First-principles data

Within HSE06 + SOC, electrons in Zn(AsF6)F (Imma) is found to have a thermoelectric power at 600 K and a carrier density of 1e+18 cm⁻³ of -534 uV/K, a thermoelectric power at 600 K and a carrier density of 1e+19 cm⁻³ of -338 uV/K, a thermoelectric power at 600 K and a carrier density of 1e+20 cm⁻³ of -156 uV/K and a thermoelectric power at 600 K and a carrier density of 1e+21 cm⁻³ of -44 uV/K. Within r²SCAN + SOC, electrons in Rb2Bi2(SeO3)3F2 (Cm) is found to have a thermoelectric power at 600 K and a carrier density of 1e+18 cm⁻³ of -629 uV/K, a thermoelectric power at 600 K and a carrier density of 1e+19 cm⁻³ of -432 uV/K, a thermoelectric power at 600 K and a carrier density of 1e+20 cm⁻³ of -246 uV/K and a thermoelectric power at 600 K and a carrier density of 1e+21 cm⁻³ of -100 uV/K.